Computed values

formula  space group  theory  result
NiCuGa6  Cmmm  DFT-r2SCAN  resistivity times mean free path along worst axis 16.2 ×10⁻¹⁶ Ω m²
Ga2NiMn  P4/mmm, No. 123  DFT-r2SCAN  resistivity times mean free path along worst axis 10.8 ×10⁻¹⁶ Ω m²; spin polarisation of current 34 %
Ga6Pt4Ba  P-6m2, No. 187  DFT-r2SCAN  resistivity times mean free path along worst axis 23.1 ×10⁻¹⁶ Ω m²
Sn4PdS3  Pm, No. 6  r2SCAN+rVV10  resistivity times mean free path along worst axis 383 ×10⁻¹⁶ Ω m²
Zn5Zr3  Cmcm, No. 63  DFT-r2SCAN  resistivity times mean free path along worst axis 20.3 ×10⁻¹⁶ Ω m²
Sr6Ge2ON  P2_1/c, No. 14  r2SCAN+rVV10  resistivity times mean free path along worst axis 36.1 ×10⁻¹⁶ Ω m²
Pt5PdTi2  Pbam, No. 55  DFT-r2SCAN  resistivity times mean free path along worst axis 45.0 ×10⁻¹⁶ Ω m²
Al3CuRh2Hf3  P-62m, No. 189  DFT-r2SCAN  resistivity times mean free path along worst axis 78.0 ×10⁻¹⁶ Ω m²
GaFe4  I4/m, No. 87  DFT-r2SCAN  resistivity times mean free path along worst axis 9.25 ×10⁻¹⁶ Ω m²; spin polarisation of current 76 %
Ag3Zn2  Fdd2  DFT-r2SCAN  resistivity times mean free path along worst axis 13.1 ×10⁻¹⁶ Ω m²
Zn3PtMg  Cmcm, No. 63  DFT-r2SCAN  resistivity times mean free path along worst axis 14.9 ×10⁻¹⁶ Ω m²
In3Ga3Sn  P63/m  DFT-r2SCAN  resistivity times mean free path along worst axis 10.4 ×10⁻¹⁶ Ω m²